SevenNet-0+D3(BJ) (machine-learned potential) run on Ag2NaCsTe2 [P-3m1, #164] finished: lowest optical phonon at the zone centre (negative if imaginary) = 37.29 cm⁻¹
r2SCAN run on BaCa2SeO6 [R-3], +2% biaxial strain in the (0001) plane finished: lowest optical phonon at the zone centre (negative if imaginary) = 88.56 cm⁻¹, mean electronic relative permittivity = 3.553, long-wavelength refractive index (mean over directions) = 1.885, birefringence (extraordinary less ordinary index) = -0.016
PET-OMat-S (machine-learned potential) run on RuCuCaGe2 [I-4m2, #119] finished: lowest optical phonon at the zone centre (negative if imaginary) = 110.4 cm⁻¹
MACE-MPA-0 (machine-learned potential) run on Tl2Li2STe3 [C2, #5], (001) biaxial strain, ε = -1% finished: lowest optical phonon at the zone centre (negative if imaginary) = 34.87 cm⁻¹
PBEsol run on Fe2MnTi3 [P4/mmm, #123], pressurized to 2 GPa finished: lowest optical phonon at the zone centre (negative if imaginary) = 115.8 cm⁻¹
HSE06 run on AuRu2Y3 [P4/mmm, #123] finished: lowest optical phonon at the zone centre (negative if imaginary) = 64.54 cm⁻¹
PET-OMat-S (machine-learned potential) run on CuPtSc [Cmcm, #63] finished: lowest optical phonon at the zone centre (negative if imaginary) = 83.01 cm⁻¹
PET-MAD-S 1.6 (machine-learned potential) run on SnZn2In3 [P4/mmm, #123] finished: lowest optical phonon at the zone centre (negative if imaginary) = -33.49 cm⁻¹
PBEsol run on AlIn2ScN4 [Cmmm, #65] finished: lowest optical phonon at the zone centre (negative if imaginary) = 104.6 cm⁻¹
r2SCAN run on Mg3Zn4S7 [R3m] finished: lowest optical phonon at the zone centre (negative if imaginary) = 33.26 cm⁻¹, mean electronic relative permittivity = 4.667, long-wavelength refractive index (mean over directions) = 2.160, birefringence (extraordinary less ordinary index) = -0.037
r2SCAN run on PdMoZr2 [P4/mmm, #123], lattice parameters set to Ti2MoPd values finished: lowest optical phonon at the zone centre (negative if imaginary) = 128.4 cm⁻¹
PBEsol run on WRu3Si4 [R3], on the lattice of WRu3Ge4 finished: lowest optical phonon at the zone centre (negative if imaginary) = 122.6 cm⁻¹
PBEsol run on VLuN2 [P63/mmc, #194] finished: lowest optical phonon at the zone centre (negative if imaginary) = 81.10 cm⁻¹
EAM (force field) run on ZrTaAg [P4/nmm] finished: lowest optical phonon at the zone centre (negative if imaginary) = 72.49 cm⁻¹
PBEsol run on Al4Mo [R-3m, #166] finished: lowest optical phonon at the zone centre (negative if imaginary) = 78.96 cm⁻¹
r2SCAN run on Li2La2Mg2Si3Ge [C2, #5] finished: lowest optical phonon at the zone centre (negative if imaginary) = 82.25 cm⁻¹